| Crystal | Space group | Theory | τe at 2 eV (G₀W₀) [fs] | Electron λ_inel (2 eV, G₀W₀) [nm] | Electron λ_inel (5 eV, G₀W₀) [nm] | G0W0 hole lifetime at 2 eV [fs] | G0W0 hole inelastic mean free path at 2 eV [nm] |
|---|---|---|---|---|---|---|---|
| MgHf3N4 | Pm-3m | G₀W₀@r2SCAN | 9.2 | 7.1 | 1.5 | 6.0 | 4.9 |
| MgB | R-3m | G₀W₀@r2SCAN | 7.9 | 9.0 | 2.2 | 5.4 | 4.7 |
| GeTc | P213 | G₀W₀@r2SCAN | 5.1 | 1.3 | 0.8 | 3.9 | 1.0 |